At the HLE16 level, a free-standing 2D crystal of TaOI2 shows an E_vac − E_CBM of 5.67 eV. According to r2SCAN+rVV10, a C8H10K2N2Zn(010) slab (C2/c) (terminated by 2 H over a half layer of H and 2 C, from the bulk band edges) has an E_vac − E_CBM of 0.60 eV. At the r2SCAN+rVV10 level, a Ba3Zr2S7(100) slab (I4/mmm) (terminated by Ba3Zr2S7 over Ba3Zr2S7, from the bulk band edges) shows an E_vac − E_CBM of 4.18 eV. According to r²SCAN, a LaGaTeO6(10-10) slab (P-31c) (terminated by Ga (out of GaTe) over a half layer of O, a half layer of O, Te (out of GaTe) and La2O4, from the bulk band edges) has an E_vac − E_CBM of 3.13 eV. At the HSE level, a ScOI(100) slab (C2/m) (terminated by I over I and 2 Sc, from the bulk band edges) shows an E_vac − E_CBM of 3.25 eV. According to r²SCAN, a monoclinic AgO(001) slab (terminated by O over 2 Ag, from the bulk band edges) has an E_vac − E_CBM of 5.72 eV. According to r2SCAN+rVV10, a MgCdTe2(10-1) slab (Pm) (terminated by a half layer of Cd over Te, from the bulk band edges) has an E_vac − E_CBM of 3.53 eV. According to GGA-PBEsol, a thin (001)-oriented layer of Y2O3 (~13 Å thick) has an E_vac − E_CBM of 1.57 eV.